Computed values

compound	space group	case	theory	remark	result	experiment
SrPd5Sn3	Cmcm, no. 63	119Sn nuclear gamma resonance (NGR) spectrum	r2SCAN	-	mean isomer shift against CaSnO3 or SnO2 1.75 mm/s	-
Sc2Pd9Au	P4/mmm, no. 123	-	r2SCAN	metallic, and in good metals electrons carry most of the heat	bulk over shear modulus 3.11; longitudinal sound speed 4.61 km/s; transverse sound speed 2.19 km/s; mean sound speed 2.46 km/s; Debye temperature 293 K; minimum lattice thermal conductivity 0.80 W/(m K)	-
Ca2SnO4	Pbam, no. 55	at 6 GPa	RS-DDH	-	calculated band gap 5.60 eV	Ca2SnO4 (Pbam) at ambient pressure: band gap = 5.05 eV
RaN2	C2/c, no. 15	+1.5% biaxial strain parallel to (010), zero out-of-plane strain	TASK	-	calculated band gap 0.00 eV	-
monoclinic Hf2Te(001)/orthorhombic InPO4(001)	-	-	r2SCAN+rVV10	-	shortest distance across 1.97 Å; interface dipole -2.43 eV	-
VPdIr4	C2/m, no. 12	-	r2SCAN	-	formation energy -0.16 eV/atom	-
U2Co3Al9	Cmcm, no. 63	-	r2SCAN	-	mean Bader basin volume (U) 22.1 Å³; mean Bader basin volume (Co) 24.7 Å³; mean Bader basin volume (Al) 11.2 Å³	-
GeO2	C2, no. 5	-	r2SCAN	-	elastic constant (C11) 50.8 GPa; elastic constant (C12) 13.9 GPa; elastic constant (C13) 16.8 GPa; elastic constant (C22) 58.7 GPa; elastic constant (C23) 9.2 GPa; elastic constant (C33) 74.6 GPa	-